Calculated properties

r2SCAN run on hexagonal ScNi₂Ge (P6₃/mmc) finished: r2SCAN resistivity of a square wire of width 8 nm at 300 K, including any spin-orbit correction = 20.2 uOhm cm, r2SCAN Drude scattering time τ of electrons at 300 K, including any SOC correction = 14.9 fs, phonon-limited resistivity at 77 K from the Ziman formula (r2SCAN, including any spin-orbit correction) = 2.08 uOhm cm, unscreened plasma frequency (r2SCAN, spin-orbit corrected where applicable) = 4.66 eV, temperature coefficient of the phonon-limited resistivity at 300 K (r2SCAN, with any spin-orbit correction) = 0.370 % per K, r2SCAN electrical resistivity anisotropy ratio (max/min, including any SOC correction) = 3.50
r2SCAN run on tetragonal Zr₂N (I4₁/amd), spin-orbit: if heavy finished: r2SCAN resistivity of a square wire of width 8 nm at 300 K, including any spin-orbit correction = 67.6 uOhm cm
r2SCAN run on orthorhombic Sc₃Zr₂N₅ (Immm), spin-orbit: if heavy finished: r2SCAN resistivity of a square wire of width 8 nm at 300 K, including any spin-orbit correction = 20.3 uOhm cm
r2SCAN run on Li2RhGa (F-43m) finished: r2SCAN resistivity of a square wire of width 8 nm at 300 K, including any spin-orbit correction = 22.3 uOhm cm, electron mean free time in the Drude model at 300 K = 13.2 fs, phonon-limited resistivity at 77 K from the Ziman formula (r2SCAN, including any spin-orbit correction) = 1.30 uOhm cm, Drude plasma frequency calculated with r2SCAN = 6.68 eV, temperature coefficient of the phonon-limited resistivity at 300 K (r2SCAN, with any spin-orbit correction) = 0.375 % per K, r2SCAN electrical resistivity anisotropy ratio (max/min, including any SOC correction) = 1.00